Computed values

orthorhombic ZrAgAu in No. 44 by r²SCAN => electronic density of states at the Fermi level N(EF) 0.50 per eV per atom
Ba2LaRhO6 in C2/m by r²SCAN => electronic density of states at the Fermi level N(EF) 0.39 per eV per atom
V2AuAl in I4/mmm by r²SCAN => electronic density of states at the Fermi level N(EF) 0.49 per eV per atom
orthorhombic La4TiSn8 in No. 25 by r²SCAN => electronic density of states at the Fermi level N(EF) 0.51 per eV per atom
rhombohedral AcPtH2 in No. 166 by r²SCAN => electronic density of states at the Fermi level N(EF) 0.33 per eV per atom
monoclinic SrAu2In3 in No. 12 by r²SCAN => electronic density of states at the Fermi level N(EF) 0.38 per eV per atom
monoclinic AgTe in No. 12 by r²SCAN+rVV10 => electronic density of states at the Fermi level N(EF) 0.32 per eV per atom
orthorhombic Y3Ni4Ge2Si2 in No. 71 by r²SCAN => electronic density of states at the Fermi level N(EF) 0.45 per eV per atom
cubic ScIrCuIn in No. 216 by r²SCAN => electronic density of states at the Fermi level N(EF) 0.56 per eV per atom
tetragonal ordered MnCoIrGa0.5Al0.5 in No. 115 by r²SCAN => electronic density of states at the Fermi level N(EF) 0.29 per eV per atom
Y2Pt3Zn5 in Cmc21 by r²SCAN => electronic density of states at the Fermi level N(EF) 0.40 per eV per atom
Ca2Ni2Ga in Immm by r²SCAN => electronic density of states at the Fermi level N(EF) 0.46 per eV per atom
Hf9W4Co in P63/mmc by r²SCAN => electronic density of states at the Fermi level N(EF) 0.93 per eV per atom
orthorhombic Sc3Mg2Co in No. 65 by r²SCAN => electronic density of states at the Fermi level N(EF) 1.02 per eV per atom
orthorhombic Y2ScZn2 in No. 71 by r²SCAN => electronic density of states at the Fermi level N(EF) 0.94 per eV per atom
monoclinic Ti4IrAl in No. 12 by r²SCAN => electronic density of states at the Fermi level N(EF) 0.64 per eV per atom
monoclinic Cs3Tl2Te4 in No. 15 by r²SCAN+rVV10 => electronic density of states at the Fermi level N(EF) 0.32 per eV per atom
hexagonal Hf3Ir3GaGe2 in No. 189 by r²SCAN => electronic density of states at the Fermi level N(EF) 0.32 per eV per atom
Er5Rh4Ge10 in P4/mbm by r²SCAN => electronic density of states at the Fermi level N(EF) 0.34 per eV per atom
tetragonal Y2PtGa in No. 123 by r²SCAN => electronic density of states at the Fermi level N(EF) 0.42 per eV per atom
Ge13Sb13Te32 in P1 by r²SCAN+rVV10 => electronic density of states at the Fermi level N(EF) 0.16 per eV per atom
tetragonal Ag4AuGa4 in No. 139 by r²SCAN => electronic density of states at the Fermi level N(EF) 0.31 per eV per atom
orthorhombic NiPS in No. 31 by r²SCAN => electronic density of states at the Fermi level N(EF) 0.49 per eV per atom
tetragonal Ba2Pt3AuSi4 in No. 115 by r²SCAN => electronic density of states at the Fermi level N(EF) 0.47 per eV per atom
orthorhombic RhPt5Sn2 in No. 55 by r²SCAN => electronic density of states at the Fermi level N(EF) 0.53 per eV per atom
cubic VMn2As in No. 225 by r²SCAN => electronic density of states at the Fermi level N(EF) 0.89 per eV per atom
tetragonal La2IrAgC in No. 123 by r²SCAN => electronic density of states at the Fermi level N(EF) 0.36 per eV per atom
rhombohedral La2CoZn16 in No. 160 by r²SCAN => electronic density of states at the Fermi level N(EF) 0.35 per eV per atom
K3NaOs2O9 in P63/mmc by r²SCAN => electronic density of states at the Fermi level N(EF) 0.13 per eV per atom
CaAg2Ga in Pnma by r²SCAN => electronic density of states at the Fermi level N(EF) 0.31 per eV per atom
tetragonal ordered LaMg0.5Zn1.5Ag2 in No. 115 by r²SCAN => electronic density of states at the Fermi level N(EF) 0.69 per eV per atom
RbAuPuTe3 in Cmcm by r²SCAN+rVV10 => electronic density of states at the Fermi level N(EF) 0.27 per eV per atom